PBEsol+DMFT at 600 K gives 6H-perovskite Ba3CaO9Ru2 (double counting: following, bands: pbesol, kelvin: 600) a magnetic-ion share of the DMFT DOS at the gap edge where that share is smaller (0 if gapless or if a wide band sets the gap) of 48 %.
r²SCAN+DMFT at 600 K with no U on the anions gives manganocolumbite (manganese niobate) (double counting: following, bands: r2scan, kelvin: 600) a magnetic-ion share of the DMFT DOS at the gap edge where that share is smaller (0 if gapless or if a wide band sets the gap) of 2 %.
PBEsol+DMFT at 600 K with a fixed double counting gives MnRuAl2 (space group P4/mmm) a magnetic-ion share of the DMFT DOS at the gap edge where that share is smaller (0 if gapless or if a wide band sets the gap) of 0.00 % and an average long-lived magnetic moment of the Mn atoms from DMFT of 2.58 μ_B.
PBEsol+DMFT at 600 K gives RuO2 (space group P42/mnm) (double counting: following, bands: pbesol, kelvin: 600) a magnetic-ion share of the DMFT DOS at the gap edge where that share is smaller (0 if gapless or if a wide band sets the gap) of 0.00 % and a Z_DMFT of 0.58.
PBEsol+DMFT at 600 K with a fixed double counting predicts that Fe9Si (space group P4/mmm, #123) (double counting: fixed, bands: pbesol, kelvin: 600) has a magnetic-ion share of the DMFT DOS at the gap edge where that share is smaller (0 if gapless or if a wide band sets the gap) of 0.00 % and an average long-lived magnetic moment of the Fe atoms from DMFT of 1.68 μ_B.
r²SCAN+DMFT at 600 K with a fixed double counting gives AlHf2Mn3 (space group R-3m, #166) (double counting: fixed, kelvin: 600) a magnetic-ion share of the DMFT DOS at the gap edge where that share is smaller (0 if gapless or if a wide band sets the gap) of 0.00 %.
PBEsol+DMFT at 600 K with a fixed double counting predicts that CoMnScSi2 (space group P4/nmm, #129) (double counting: fixed, bands: pbesol, kelvin: 600) has a magnetic-ion share of the DMFT DOS at the gap edge where that share is smaller (0 if gapless or if a wide band sets the gap) of 0.00 %.
PBEsol+DMFT at 600 K predicts that Ca2Ni2O5 (space group Pbam, #55) has a magnetic-ion share of the DMFT DOS at the gap edge where that share is smaller (0 if gapless or if a wide band sets the gap) of 0.00 %.